Computed values

Task: estimate the PBEsol+SOC result for CaFeIrGe2 (I-4m2).
Answer: magnetic moment 0.16 μB per atom

Q: What does DFT (r2SCAN) give for Mn3Pd12Ag (P4/mmm)?
A: The cell volume per atom is 15.0 A^3/atom.